## yttrium bismuth oxide (YBiO<sub>3</sub>) [R3c, #161], chlorine substitutional on oxygen (Cl<sub>O</sub>), in the growth that favours it most
r2SCAN with HSE06 band edges results
remark: further charges may be stable
formation energy with Fermi level in mid gap: 2.29 eV

## barium silver gold oxide (Ba<sub>4</sub>AgAuO<sub>6</sub>) [Cmcm, #63], gold vacancy (V<sub>Au</sub>)
r2SCAN with HSE06 band edges results
zero phonon line (electron capture at charge -1): 1.56 eV
relaxation energy (electron capture at charge -1): 0.39 eV
mean phonon energy (electron capture at charge -1): 41 meV
lower bound on the Huang Rhys factor (electron capture at charge -1): 9.6
classical barrier to nonradiative capture (electron capture at charge -1): 0.87 eV
emission peak if radiative (electron capture at charge -1): 1.16 eV

## TmMoO<sub>4</sub>Cl (001) [C2/m, #12]
DFT-r2SCAN results
surface energy: 0.3 J/m2

## strontium hafnium oxide (SrHfO<sub>3</sub>) [P4/mbm, #127]
DD-r2SCANH results
onset of strong absorption (10 per μm): 7.058 eV
reflectance at 589 nm: 10.51 %
refractive index at 589 nm: 1.959
extinction coefficient at 589 nm: 0.000
refractive index at 193 nm: 2.371
extinction coefficient at 193 nm: 0.003

## cubic CdSe (110) grown on rhombohedral GeTe (11-20), coincidence cell 2
r2SCAN+rVV10 with HSE06 band edges results
valence offset (film less substrate): -1.06 eV
conduction offset (film less substrate): -0.374 eV

## C<sub>15</sub>H<sub>10</sub>O<sub>2</sub> [P-1, #2]
r2SCAN+rVV10 results
electrons per atom (filled shells, C 2p): 2.8
band centre from the valence band top (filled shells, C 2p): -4.59 eV
electrons per atom (filled shells, H 1s): 0.7
band centre from the valence band top (filled shells, H 1s): -5.66 eV
electrons per atom (filled shells, O 2p): 4.4
band centre from the valence band top (filled shells, O 2p): -4.03 eV

## Y-Rh-Al compound Y<sub>2</sub>Rh<sub>2</sub>Al [C2/c, #15]
DFT-r2SCAN results
shear modulus: 32.6 GPa
Young's modulus: 88.8 GPa
Poisson ratio: 0.36
density: 6.76 g/cm³
hydrostatic bulk modulus: 108 GPa
universal anisotropy index: 0.84

## magnesium nickel tungsten oxide (MgNiW<sub>2</sub>O<sub>8</sub>) [P1, #1]
r2SCAN+U results
elastic constant (C11): 243 GPa
elastic constant (C12): 90.2 GPa
elastic constant (C13): 76.2 GPa
elastic constant (C22): 233 GPa
elastic constant (C23): 98.9 GPa
elastic constant (C33): 185 GPa

## K2PtCl4F2 [I4/mmm]
DFT-r2SCAN results
electron density of states mass: 2.0 m_e
effective density of conduction states at 300 K: 7.1e+19 per cm³
distance to the next conduction band: 1.01 eV
hole mass: 3.7 m_e
hole density of states mass: 8.4 m_e
effective density of valence states at 300 K: 6.1e+20 per cm³

## BiAuS2 [R-3m]
r2SCAN+rVV10 results
electron effective mass: 0.28 m_e

## potassium chromium neptunium sulfide (K<sub>4</sub>CrNp<sub>3</sub>S<sub>8</sub>) [R-3m, #166]
r2SCAN+rVV10 results
site moments (Cr): 3.27 μB
site moments (Np): 3.55 μB

## Fe2Pd6B [Fm-3m]
DFT-r2SCAN results
bulk modulus: 178 GPa

## RbGe<sub>3</sub>As<sub>3</sub> [Pnma, #62], phosphorus substitutional on arsenic (P<sub>As</sub>), site 4c at 0.12 0.25 0.42, in the growth that favours it most
r2SCAN+rVV10 with HSE06 band edges results
formation energy with Fermi level in mid gap: 0.04 eV

## Ge<sub>2</sub>SnSiO<sub>8</sub> [Imm2, #44]
MACE-MPA-0 (machine-learned potential) results
bulk modulus: 211 GPa

## K4La3PuO8 [R-3m]
r2SCAN+U results
mean Bader charge (K): 0.81 e
mean Bader charge (La): 2.03 e
mean Bader charge (Pu): 2.02 e
mean Bader charge (O): -1.42 e

## Ir-Au compound IrAu<sub>8</sub> [I4/mmm, #139]
DFT-r2SCAN results
states at the Fermi level: 0.53 per eV per atom

## lanthanum cobalt nickel boride (LaCoNiB<sub>2</sub>) [I-4m2, #119]
DFT-r2SCAN results
density of states within about 0.2 eV of the Fermi level: 0.404 states/eV per atom
Drude plasma energy (mean over directions): 3.943 eV
Drude plasma energy (in the basal plane): 3.428 eV
Drude plasma energy (along c): 4.810 eV
resistivity times mean free path, ρλ (mean over directions): 15.04 10⁻¹⁶ Ω m²
resistivity times mean free path, ρλ (in the basal plane): 19.07 10⁻¹⁶ Ω m²

## Ni-Ir-Zn compound NiIr<sub>2</sub>Zn<sub>8</sub> [Immm, #71]
DFT-r2SCAN results
states at the Fermi level per eV per atom of its element (Ni 3d): 0.45
states at the Fermi level per eV per atom of its element (Ir 5d): 0.40
states at the Fermi level per eV per atom of its element (Zn 3d): 0.008

## rutile GeO<sub>2</sub>, vacancy–hydrogen defect pair (V<sub>O</sub>–H<sub>i</sub>)
PBE0 results
remark: the atom fills the vacancy
transition level above valence band (+3/+1): 2.11 eV

## potassium calcium aluminum fluoride (KCaAlF<sub>6</sub>) [Imma, #74]
r2SCAN shifted to the HSE06 gap results
refractive index at long wavelengths: 1.39
electronic permittivity: 1.92
refractive index at 589 nm: 1.39
birefringence at long wavelengths: 0.007
birefringence at 589 nm: 0.007
Abbe number: 120

## Hf-Rh-Zn compound HfRhZn<sub>3</sub> [P2<sub>1</sub>/m, #11]
DFT-r2SCAN results
nearest neighbours (Zn–Zn): 2.46 Å
nearest neighbours (Rh–Zn): 2.48 Å
nearest neighbours (Hf–Rh): 2.76 Å

## (NH<sub>4</sub>)<sub>2</sub>NaVF<sub>6</sub> [C2/m, #12]
r2SCAN + spin-orbit coupling results
orbital moments (spins along b, V): -0.043 μB

## magnesium silver tin sulfide (MgAg<sub>2</sub>SnS<sub>4</sub>) [P-42m, #111], -2% biaxial strain in the (001) plane
DFT-HSE06 results
remark: without LO-TO splitting
highest zone-center phonon: 359 cm-1

## (VO)<sub>3</sub>(AsO<sub>4</sub>)<sub>2</sub>·2H<sub>2</sub>O [P-1, #2]
r2SCAN+U results
energy above hull: 0.0 meV/atom
density: 3.66 g/cm³